Q: What does r2SCAN+U give for Sr2CuRuO6 [I4/m]?
A: The energy above hull is 15 meV/atom, the states at Fermi level is 0.48 per eV per atom, the unenhanced Sommerfeld coefficient is 11.2 mJ/(mol K²) and the density is 5.96 g/cm³.

Task: estimate the DFT-r2SCAN result for intermetallic YSc₃Hf [Pmma].
Answer: energy above hull 108 meV/atom, cohesive energy 4.41 eV/atom, states at Fermi level 1.23 per eV per atom, unenhanced Sommerfeld coefficient 14.55 mJ/(mol K²), density 5.29 g/cm³ and formation energy with spin-orbit coupling 0.105 eV/atom

Q: What does DFT-r2SCAN give for the scandium rhenium silicide Sc₂Re₃Si₄ [P4₁2₁2]?
A: The energy above hull is 0.0 meV/atom, the cohesive energy is 6.15 eV/atom, the states at Fermi level is 0.25 per eV per atom, the unenhanced Sommerfeld coefficient is 5.22 mJ/(mol K²), the density is 9.37 g/cm³ and the formation energy with spin-orbit coupling is -0.639 eV/atom.

Q: What does DFT-r2SCAN give for CCo₂La₂Si [Immm]?
A: The energy above hull is 6 meV/atom, the cohesive energy is 5.36 eV/atom, the states at Fermi level is 0.56 per eV per atom, the unenhanced Sommerfeld coefficient is 7.98 mJ/(mol K²) and the density is 6.56 g/cm³.

Task: estimate the DFT-r2SCAN result for intermetallic La₂Pt₄ZnAl₃ [P4̄m2].
Answer: energy above hull 15 meV/atom, cohesive energy 5.40 eV/atom, states at Fermi level 0.74 per eV per atom, unenhanced Sommerfeld coefficient 17.5 mJ/(mol K²), density 10.26 g/cm³ and formation energy with spin-orbit coupling -1.100 eV/atom

Task: estimate the r2SCAN+rVV10 result for the barium gallium bromide Ba₄GaBr₃ [P2/c].
Answer: energy above hull 26 meV/atom, cohesive energy 3.60 eV/atom, states at Fermi level 0.49 per eV per atom, unenhanced Sommerfeld coefficient 9.28 mJ/(mol K²) and density 4.67 g/cm³

Task: estimate the DFT-r2SCAN result for the hafnium zirconium palladium arsenide HfZr₂Pd₄As₄ [Pm].
Answer: energy above hull 1 meV/atom, cohesive energy 5.05 eV/atom, states at Fermi level 0.10 per eV per atom, unenhanced Sommerfeld coefficient 2.5 mJ/(mol K²), density 9.05 g/cm³ and formation energy with spin-orbit coupling -0.901 eV/atom

Task: estimate the DFT-r2SCAN result for intermetallic TiTaAl₆ [P4/mmm].
Answer: energy above hull 2 meV/atom, cohesive energy 4.68 eV/atom, states at Fermi level 0.25 per eV per atom, unenhanced Sommerfeld coefficient 4.64 mJ/(mol K²), density 5.18 g/cm³ and formation energy with spin-orbit coupling -0.401 eV/atom

Task: estimate the DFT-r2SCAN result for intermetallic Zr₂RhAu [Amm2].
Answer: energy above hull 6 meV/atom, cohesive energy 5.79 eV/atom, states at Fermi level 0.66 per eV per atom, unenhanced Sommerfeld coefficient 6.20 mJ/(mol K²), density 10.39 g/cm³ and formation energy with spin-orbit coupling -0.762 eV/atom

Task: estimate the DFT-r2SCAN result for intermetallic Ca₅Zn₂Ga [I4/mcm].
Answer: energy above hull 1 meV/atom, cohesive energy 2.31 eV/atom, states at Fermi level 0.59 per eV per atom, unenhanced Sommerfeld coefficient 11.12 mJ/(mol K²) and density 2.86 g/cm³

Q: What does DFT-r2SCAN give for the yttrium silver germanide Y₃Ag₂Ge₄ [C2/m]?
A: The energy above hull is 61 meV/atom, the cohesive energy is 4.38 eV/atom, the states at Fermi level is 0.31 per eV per atom, the unenhanced Sommerfeld coefficient is 6.66 mJ/(mol K²) and the density is 6.72 g/cm³.

Q: What does DFT-r2SCAN give for intermetallic Sc₂PdGa₉ [P4/mmm]?
A: The energy above hull is 76 meV/atom, the cohesive energy is 3.52 eV/atom, the states at Fermi level is 0.29 per eV per atom, the unenhanced Sommerfeld coefficient is 8.2 mJ/(mol K²) and the density is 6.89 g/cm³.

Task: estimate the DFT-r2SCAN result for the calcium nickel platinum antimonide Ca₂Ni₃PtSb₄ [P4̄m2].
Answer: energy above hull 58 meV/atom, cohesive energy 3.99 eV/atom, states at Fermi level 0.50 per eV per atom, unenhanced Sommerfeld coefficient 11.9 mJ/(mol K²), density 7.65 g/cm³ and formation energy with spin-orbit coupling -0.584 eV/atom

Task: estimate the DFT-r2SCAN result for intermetallic LaIrSn₃ [Pmn2₁].
Answer: energy above hull 31 meV/atom, cohesive energy 4.79 eV/atom, states at Fermi level 0.35 per eV per atom, unenhanced Sommerfeld coefficient 4.20 mJ/(mol K²), density 8.88 g/cm³ and formation energy with spin-orbit coupling -0.622 eV/atom

Q: What does DFT-r2SCAN give for Ba8MgGa2 [Imm2]?
A: The energy above hull is 38 meV/atom, the cohesive energy is 2.31 eV/atom, the states at Fermi level is 0.68 per eV per atom, the unenhanced Sommerfeld coefficient is 17.6 mJ/(mol K²) and the density is 4.17 g/cm³.

Q: What does DFT-r2SCAN give for intermetallic Pd₉PtCu₂ [P4/mmm]?
A: The energy above hull is 13 meV/atom, the cohesive energy is 4.24 eV/atom, the states at Fermi level is 1.33 per eV per atom, the unenhanced Sommerfeld coefficient is 37.4 mJ/(mol K²), the density is 12.27 g/cm³ and the formation energy with spin-orbit coupling is -0.043 eV/atom.

Task: estimate the DFT-r2SCAN result for intermetallic Ba₂AgZn₂ [Amm2].
Answer: energy above hull 66 meV/atom, cohesive energy 2.15 eV/atom, states at Fermi level 0.61 per eV per atom, unenhanced Sommerfeld coefficient 7.25 mJ/(mol K²) and density 5.49 g/cm³

Task: estimate the r2SCAN+rVV10 result for BaZr3Se6 [P21/m].
Answer: energy above hull 68 meV/atom, cohesive energy 5.35 eV/atom, states at Fermi level 0.30 per eV per atom, unenhanced Sommerfeld coefficient 7.0 mJ/(mol K²) and density 5.74 g/cm³

Task: estimate the DFT-r2SCAN result for intermetallic ZrTiMnIr [F4̄3m].
Answer: energy above hull 131 meV/atom, cohesive energy 5.71 eV/atom, states at Fermi level 0.22 per eV per atom, unenhanced Sommerfeld coefficient 2.08 mJ/(mol K²), density 10.36 g/cm³ and formation energy with spin-orbit coupling -0.531 eV/atom

Q: What does DFT-r2SCAN give for intermetallic Ba₂Au₂Sn₃ [Cmcm]?
A: The energy above hull is 101 meV/atom, the cohesive energy is 3.59 eV/atom, the states at Fermi level is 0.36 per eV per atom, the unenhanced Sommerfeld coefficient is 6.02 mJ/(mol K²), the density is 8.20 g/cm³ and the formation energy with spin-orbit coupling is -0.631 eV/atom.

Task: estimate the DFT-r2SCAN result for Ba5Ag3 [I4/mcm].
Answer: energy above hull 18 meV/atom, cohesive energy 2.53 eV/atom, states at Fermi level 0.76 per eV per atom, unenhanced Sommerfeld coefficient 14.32 mJ/(mol K²) and density 5.07 g/cm³

Q: What does DFT-r2SCAN give for intermetallic NiPdSn [P2₁/m]?
A: The energy above hull is 51 meV/atom, the cohesive energy is 4.31 eV/atom, the states at Fermi level is 0.42 per eV per atom, the unenhanced Sommerfeld coefficient is 2.94 mJ/(mol K²), the density is 10.06 g/cm³ and the formation energy with spin-orbit coupling is -0.299 eV/atom.

Q: What does DFT-r2SCAN give for the lead titanium tantalum oxide PbTiTaO₆ [P3̄1c]?
A: The energy above hull is 78 meV/atom, the cohesive energy is 6.19 eV/atom, the states at Fermi level is 0.40 per eV per atom, the unenhanced Sommerfeld coefficient is 8.46 mJ/(mol K²), the density is 7.65 g/cm³ and the formation energy with spin-orbit coupling is -2.546 eV/atom.

Task: estimate the r2SCAN+rVV10 result for the calcium bismuth oxide Ca₃Bi₂O [Cmcm].
Answer: energy above hull 38 meV/atom, cohesive energy 4.12 eV/atom, states at Fermi level 0.13 per eV per atom, unenhanced Sommerfeld coefficient 1.80 mJ/(mol K²), density 5.83 g/cm³ and formation energy with spin-orbit coupling -1.678 eV/atom